LiNiF4 [P2_1/c]; r2SCAN+U; magnetic moment on the nickel atom 0.97 μ_B
Sr3CaFe4O12 [Amm2]; DFT-r2SCAN; magnetic moment on the iron atom 3.11 μ_B
Pb2VOF6 [C2/c]; r2SCAN+U; magnetic moment on the vanadium atom 0.74 μ_B; magnetic moment on the oxygen atom -0.11 μ_B
BaSrPdAl [R3m]; r2SCAN+rVV10; magnetic moment on the barium atom 0.06 μ_B; magnetic moment on the palladium atom 0.06 μ_B; magnetic moment on the aluminum atom 0.04 μ_B
MnGe5Cl12 [C2/m]; r2SCAN+U+rVV10; magnetic moment on the manganese atom 4.50 μ_B
Ba2Pd2Al [R-3m]; r2SCAN+rVV10; magnetic moment on the barium atom 0.05 μ_B
Ta2Ni3Ga [P6_3/mmc]; DFT-r2SCAN; magnetic moment on the tantalum atom 0.46 μ_B; magnetic moment on the nickel atom 0.44 μ_B
Co3TeO8 [P6_3mc]; r2SCAN+U; magnetic moment on the cobalt atom 0.16 μ_B
NiPd14Ga [Amm2]; DFT-r2SCAN; magnetic moment on the nickel atom 1.18 μ_B
RhPt6Al [P4/mmm]; DFT-r2SCAN; magnetic moment on the rhodium atom 1.00 μ_B
CaLaSi [Pnma]; DFT-r2SCAN; magnetic moment on the calcium atom 0.08 μ_B; magnetic moment on the lanthanum atom 0.33 μ_B; magnetic moment on the silicon atom -0.06 μ_B
RbCaUBr6 [P-31c]; r2SCAN+U; magnetic moment on the uranium atom 2.79 μ_B
NaPb2OsO6 [P2_1/c]; DFT-r2SCAN; magnetic moment on the osmium atom 0.50 μ_B
V(SO4)2Cl [C2/m]; r2SCAN+rVV10; magnetic moment on the vanadium atom 0.85 μ_B; magnetic moment on the chlorine atom 0.82 μ_B
Sr2YPtO6 [Fm-3m]; DFT-r2SCAN; magnetic moment on the platinum atom 0.35 μ_B; magnetic moment on the oxygen atom 0.09 μ_B
K3Y3PaS8 [R-3m]; r2SCAN+rVV10; magnetic moment on the protactinium atom 0.90 μ_B